Simulation summary

Calculations on Sm2ThAlC (space group P42/mmc) with PBEsol, quasi-harmonic to first order, at constant pressure, with the electrons' part, if any yield an isobaric heat capacity Cp at 300 K (PBEsol) of 118.5 J/(mol K). With PBEsol, quasi-harmonic to first order, at constant pressure, with the electrons' part, if any, we obtain for strontium tantalum nitride (SrTaN2) (space group R-3m) an isobaric heat capacity Cp at 300 K (PBEsol) of 84.0 J/(mol K). Calculations on sodium boride (NaB6) (space group Pm-3m) with PBEsol, quasi-harmonic to first order, at constant pressure yield an isobaric heat capacity Cp at 300 K (PBEsol) of 105.7 J/(mol K). Calculations on K2AcClF4 (space group P4/mmm) with PBEsol, quasi-harmonic to first order, at constant pressure yield an isobaric heat capacity Cp at 300 K (PBEsol) of 196.8 J/(mol K).